Fe3CuN [Pm-3m] by PBE => crystal density 7.51 g/cm^3, decomposition energy ΔE$_d$ (compound minus competing phases) 35 meV atom⁻¹, cohesive energy (E$_{coh}$) 4.73 eV per atom, density of states at the Fermi level 1.11 per eV per atom
orthorhombic PtYGe [Pnma] by r2SCAN => crystal density 10.19 g/cm^3, decomposition energy ΔE$_d$ (compound minus competing phases) -82 meV atom⁻¹, cohesive energy (E$_{coh}$) 5.79 eV per atom, density of states at the Fermi level 0.39 per eV per atom
orthorhombic La$_2$NI$_2$Br [Ibam] by r2SCAN => crystal density 5.62 g/cm^3, cohesive energy (E$_{coh}$) 4.73 eV per atom
MgMnP2S6 [C2] by r²SCAN+rVV10 => crystal density 2.68 g/cm^3, decomposition energy ΔE$_d$ (compound minus competing phases) 3 meV atom⁻¹, cohesive energy (E$_{coh}$) 3.87 eV per atom
rhombohedral ScFeO$_3$ [R$\bar{3}$] by r²SCAN+U => crystal density 4.51 g/cm^3, decomposition energy ΔE$_d$ (compound minus competing phases) 58 meV atom⁻¹
rhombohedral AgCdN$_3$O$_6$ [R3] by r2SCAN => crystal density 2.74 g/cm^3, cohesive energy (E$_{coh}$) 3.52 eV per atom
monoclinic FeCuBaO$_3$ [C2/c] by r2SCAN => crystal density 5.63 g/cm^3, cohesive energy (E$_{coh}$) 4.98 eV per atom
rhombohedral Rb$_2$PbO$_6$H$_6$ [R$\bar{3}$] by r²SCAN+rVV10 => crystal density 4.65 g/cm^3, decomposition energy ΔE$_d$ (compound minus competing phases) -24 meV atom⁻¹, cohesive energy (E$_{coh}$) 3.69 eV per atom
KTbTl4Pb2 [I4/mmm] by r2SCAN => crystal density 10.30 g/cm^3, decomposition energy ΔE$_d$ (compound minus competing phases) 71 meV atom⁻¹, density of states at the Fermi level 0.44 per eV per atom
hexagonal Pt$_2$MgCaAs$_2$ [P6$_3$/mmc] by PBE => crystal density 8.56 g/cm^3, decomposition energy ΔE$_d$ (compound minus competing phases) 65 meV atom⁻¹, cohesive energy (E$_{coh}$) 4.20 eV per atom, density of states at the Fermi level 0.56 per eV per atom
hexagonal RhSc$_6$Te$_2$ [P$\bar{6}$2m] by r²SCAN+rVV10 => crystal density 5.32 g/cm^3, decomposition energy ΔE$_d$ (compound minus competing phases) -2 meV atom⁻¹, cohesive energy (E$_{coh}$) 4.89 eV per atom, density of states at the Fermi level 0.91 per eV per atom
cubic AlMo$_2$Ti [Fm$\bar{3}$m] by r2SCAN => crystal density 7.19 g/cm^3, cohesive energy (E$_{coh}$) 4.86 eV per atom, density of states at the Fermi level 1.43 per eV per atom
Th2GeSi [Cm] by r2SCAN => crystal density 9.27 g/cm^3, decomposition energy ΔE$_d$ (compound minus competing phases) 74 meV atom⁻¹, cohesive energy (E$_{coh}$) 5.85 eV per atom, density of states at the Fermi level 0.52 per eV per atom
K2CaMgH6 [Fm-3m] by r2SCAN => crystal density 1.65 g/cm^3, decomposition energy ΔE$_d$ (compound minus competing phases) 32 meV atom⁻¹, cohesive energy (E$_{coh}$) 2.37 eV per atom
orthorhombic CdNa$_2$O$_2$ [Pbcn] by r2SCAN => crystal density 4.34 g/cm^3, decomposition energy ΔE$_d$ (compound minus competing phases) 8 meV atom⁻¹, cohesive energy (E$_{coh}$) 3.12 eV per atom
SrInSn [P63mc] by PBE => crystal density 5.37 g/cm^3, decomposition energy ΔE$_d$ (compound minus competing phases) 34 meV atom⁻¹, cohesive energy (E$_{coh}$) 2.84 eV per atom, density of states at the Fermi level 0.28 per eV per atom